DFT results

Q: What does r2SCAN meta-GGA give for LaNiPdAl [P-3m1]?
A: The modulus of the nickel nuclear quadrupole coupling e²Qq/h is 27.1 MHz, the highest ν_NQR(Ni) is 13.5 MHz, the electric field gradient Vzz at Pd is 6.31 ×10²¹ V/m², the electric field gradient asymmetry η at the palladium nucleus is 0.00, the modulus of the palladium nuclear quadrupole coupling e²Qq/h is 101 MHz and the highest ν_NQR(Pd) is 30.2 MHz.

Q: What does r2SCAN meta-GGA give for Co2Al [Cmmm]?
A: The modulus of rigidity is 111 GPa, the elastic modulus (E) is 278 GPa, the Poisson's coefficient ν is 0.25, the ρ_calc is 7.02 g cm⁻³, the K is 186 GPa and the universal anisotropy is 0.73.

Task: estimate the r2SCAN meta-GGA result for Na3Mn2CrS6 [C2/m].
Answer: ΔEf -1.17 eV per atom

Task: estimate the r²SCAN with HSE06 band edges result for interstitial Hf in HfOS [P213] (in the growth that favours it most) (remark: further charges may be stable).
Answer: defect formation energy E^f for a mid-gap Fermi level 5.30 eV